CaCl2 (Fm-3m) by revPBE => formation energy from the elements -2.29 eV/atom; vs measured: CaCl2 (hydrophilite, Pnnm): formation enthalpy = -795.8 kJ/mol (298.15 K)
BAlN$_{2}$ (R3m) by PBEsol => density 3.348 g/cm³, average nearest-neighbor distance 1.654 Å, cell parameter a 2.843 Å, unit cell dimension c 27.98 Å, mean bond length between the B site and its 4 nearest neighbours 1.673 Å
Na$_{2}$Sn$_{2}$O$_{3}$ (I2$_{1}$3), compare: mixture by LDA => volume V calculated within the local density approximation (LDA) 15.36 A^3/atom, LDA-calculated formation enthalpy ΔH$_{f}$ at 0 K -1.594 eV/atom
ZrRhCu$_{2}$ (I4/mmm) by r2SCAN, from the optical spectrum => ω$_{p}$,intra 4.74 eV
GeC (R$\bar{3}$m), +2.4% equibiaxial strain in (0001) by PBEsol => volume 12.8 A^3/atom
Lu$_{2}$TiO$_{5}$ (C2/c) by r2SCAN => modulus of rigidity (G) 66 GPa, Young's modulus 174 GPa
MoAlB MAB phase (Cmcm) by phonons alone in r2SCAN, at 300 K => mean free path of conduction electrons at room temperature with the r2SCAN meta-GGA 12.3 nm
GdAu4In (F-43m) by r2SCAN (remark: the magnetic order is undecided) => total magnetic moment per atom 0.00 μB/atom
Ho2OsGa6 (Fm-3m) by r2SCAN (remark: 4f moments left out) => total magnetic moment per atom 0.00 μB/atom
Ba$_{2}$HgTeO$_{6}$ (I4/m) by r2SCAN+rVV10 => total magnetic moment per atom 0.00 μB/atom
Cr$_{2}$Nb$_{4}$O$_{13}$ (C2/m) by r2SCAN+U (remark: the magnetic order is undecided) => total magnetic moment per atom 0.32 μB/atom
Ta$_{2}$Si (I4/mcm) by r2SCAN => mean density of states in a window of roughly ±0.2 eV centred on E$_{F}$ 0.506 states/eV per atom